With PBEsol+DMFT, we obtain for the Co-Ni-Al compound CoNiAl₄ (P4/mmm) a γ of 9.024 mJ/(mol K²).
With DFT (r2SCAN), we obtain for Hf₄NbC₅ (hafnium niobium carbide) (I4/m) a distance to the convex hull of 2 meV per atom, a cohesive energy (E_coh) of 8.01 eV/atom, a total DOS at the Fermi energy of 0.19 per eV per atom, an unenhanced Sommerfeld coefficient γ of 4.4 mJ/(mol K²), a density of 11.8 g cm⁻³ and a formation energy E_f calculated with spin–orbit coupling (SOC) of -1.011 eV/atom.
With DFT (r2SCAN), we obtain for Ba₂F₅ (barium fluoride) (Ibam) a distance to the convex hull of 19 meV per atom, a cohesive energy (E_coh) of 4.78 eV/atom, a total DOS at the Fermi energy of 0.13 per eV per atom, an unenhanced Sommerfeld coefficient γ of 2.17 mJ/(mol K²) and a density of 5.18 g cm⁻³.
Calculations on LaAg3Ga2 (Cmmm) with DFT (r2SCAN) yield a distance to the convex hull of 77 meV per atom, a cohesive energy (E_coh) of 3.37 eV/atom, a total DOS at the Fermi energy of 0.39 per eV per atom, an unenhanced Sommerfeld coefficient γ of 5.46 mJ/(mol K²) and a density of 8.29 g cm⁻³.
Calculations on Ba₂Mn₂O₅ (barium manganese oxide) (Pbam) with r²SCAN+U yield a C_v(50 K) of 30.6 J/(mol K), a C_v(100 K) of 85.5 J/(mol K), a C_v(200 K) of 155.7 J/(mol K), a C_v(298 K) of 186.3 J/(mol K), a C_v(600 K) of 213.3 J/(mol K) and a C_v(1000 K) of 220.5 J/(mol K).
Calculations on NiSb2O4 (P42/mbc) with a learned potential, harmonic, at constant volume, without any electrons' part, on a structure that the potential relaxed and DFT didn't yield a lattice specific heat C_v at 298 K (harmonic phonons, ML potential) of 136.5 J/(mol K).
Calculations on the Nb-Mo-Pt compound NbMoPt₆ (P4/mmm) (ε_biax = -0.5% in the (001) plane) with PBEsol+DMFT yield a γ of 42.360 mJ/(mol K²).
With r²SCAN+rVV10, we obtain for CaAu₂BiSb (calcium gold bismuth antimonide) (P2₁/m) a distance to the convex hull of 73 meV per atom, a cohesive energy (E_coh) of 3.51 eV/atom, a total DOS at the Fermi energy of 0.17 per eV per atom, an unenhanced Sommerfeld coefficient γ of 2.00 mJ/(mol K²), a density of 9.86 g cm⁻³ and a formation energy E_f calculated with spin–orbit coupling (SOC) of -0.463 eV/atom.